Calculated properties

| formula | space group | theory | result |
|---|---|---|---|
| BaGa2 | Fd-3m | PBEsol+D3(BJ) | unit cell volume (Z = 8) 541.2 Å³ |
| Sr2CoAuIn4 | Amm2 | WC | unit cell volume 384.9 Å³; number of formula units Z 2 |
| Y2RhAuIn4 | Amm2 | DFT-r2SCAN | unit cell volume (Z = 2) 355.8 Å³; volume per atom 22.24 Å³ |
| Pd6Cu3Sn | P21/m | DFT-r2SCAN | unit cell volume 288.8 Å³; number of formula units Z 2 |
| AgInSn2S6 | C2/c | DFT-r2SCAN | unit cell volume (Z = 8) 1862 Å³ |
| ordered Sr0.5Ca0.5Br2 | Cmmm | DFT-r2SCAN | unit cell volume (12 atoms) 437.4 Å³; volume per atom 36.45 Å³ |
| La2SbTe | R-3m | DFT-PBEsol | unit cell volume (hexagonal axes, 12 atoms) 398.1 Å³ |
| MnCoFe2Ni2 | P2/m | DFT-PBEsol | unit cell volume (Z = 1) 62.87 Å³; volume per atom 10.48 Å³ |
| Rb2CoO3 | C2/m | r2SCAN+U | unit cell volume (24 atoms) 469.2 Å³ |
| Si3C | C2/m | DFT-HSE06 | unit cell volume 237.8 Å³; number of atoms in the cell 16 |
| Nb7Mo | P4/mmm | MS-B86bl | unit cell volume 139.9 Å³; number of formula units Z 1; volume per atom 17.48 Å³ |
| SnSiGe2 | Pmn21 | DFT-r2SCAN | unit cell volume 198.3 Å³; number of formula units Z 2 |
| MgTl | R-3m | DFT-r2SCAN | unit cell volume (hexagonal axes) 1481 Å³; number of formula units Z 30 |
| NbMo3 | Cmmm | DFT (LDA) | unit cell volume 125.0 Å³; number of formula units Z 2 |
| Ba2SrMoO6 | P21/c | DFT-r2SCAN | unit cell volume 315.6 Å³; number of formula units Z 2 |
| Sb2GaN3 | Cm | PET-OMat-S (machine-learned potential) | unit cell volume 409.5 Å³; number of formula units Z 4; volume per atom 17.06 Å³ |